Calculated properties

formula & symmetry & case & method & remark & substitutional energy [eV] \\
\hline
Y2Au & Pnma & Cd substituting for Au, 1 in 8 & AM05 & doubtful: it includes the strain energy of another functional's geometry & 1.30 \\
TaNbW$_2$ & F$\bar{4}$3m & zirconium-for-niobium substitution, sublattice concentration 1/8 & BLYP & doubtful: it includes the strain energy of another functional's geometry & 0.50 \\
Cu$_3$AsS$_4$ & Pmn2$_1$ & nitrogen-for-sulfur substitution (site 2 of 3), sublattice concentration 1/16 & r2SCAN+SOC & doubtful: it includes the strain energy of another functional's geometry & 1.90 \\
niobium tetratelluride (NbTe$_4$) & C2/c & barium-for-niobium substitution, sublattice concentration 1/6 & MACE-MPA-0 (machine-learned potential) & - & -0.06 \\